Simulation summary

Compound  Space group  System  Theory  Remark  Result
SnGeO4  Cmmm  Sn vacancy  r²SCAN with HSE06 band edges  -  zero phonon line (electron capture at charge +1) 1.74 eV; relaxation energy (electron capture at charge +1) 0.66 eV; mean phonon energy (electron capture at charge +1) 68 meV; lower bound on the Huang Rhys factor (electron capture at charge +1) 9.6; classical barrier to nonradiative capture (electron capture at charge +1) 0.45 eV; emission peak if radiative (electron capture at charge +1) 1.08 eV
Ba<sub>2</sub>InPuO<sub>6</sub>  P-1  -  DFT-r2SCAN  -  net moment 0.30 μB per atom
KNiIO<sub>6</sub>  P312  -  DFT-r2SCAN  -  mean phonon frequency (K) 125 cm-1; mean phonon frequency (Ni) 363 cm-1; mean phonon frequency (I) 263 cm-1; mean phonon frequency (O) 476 cm-1
CdTe  -  interstitial indium diffusion, q = +3  DFT-r2SCAN  In r2SCAN a form with the displaced host atom further from the guest, or the host further rearranged, lies up to 0.6 eV below the lowest compact form; this method missed its lab check  migration barrier (in all three dimensions) 0.87 eV
ZnIn<sub>2</sub>SnP<sub>4</sub>  I-42m  -  phonons at Γ and the response to a field (r²SCAN+rVV10)  -  static permittivity, as AMSET was given it 12.7; polar phonon's effective energy 41 meV
CoPd<sub>2</sub>O<sub>6</sub>  P-31m  -  DFT-HSE06  -  calculated band gap 2.52 eV
Fm-3m NbC(100) on F-43m HoAuSn(110)  -  -  r²SCAN+rVV10  this method failed a lab check: work of separation  work of separation 1.86 J/m²
RbCrSn2Cl8  P-1  -  r²SCAN+U+rVV10  -  distance to the next valence band of its spin 0.09 eV
amorphous HfO<sub>2</sub>/Cr<sub>3</sub>Lu interface  -  -  r²SCAN with HSE06 band edges  a learned potential made the glass; doubtful  hole barrier 4.463 eV
Rb3KRe2O9  P63/mmc  -  DFT-r2SCAN  -  energy above hull 0.0 meV/atom; cohesive energy 4.92 eV/atom; density 5.08 g/cm³; formation energy with spin-orbit coupling -1.999 eV/atom
MgHg<sub>4</sub>Te<sub>5</sub>  I-4m2  -  DFT-r2SCAN  -  density 6.94 g/cm³; energy above competing phases 6 meV/atom; cohesive energy 1.85 eV/atom
In<sub>2</sub>SbTe  P4/mmm  -  DFT-r2SCAN  -  energy of formation -0.25 eV per atom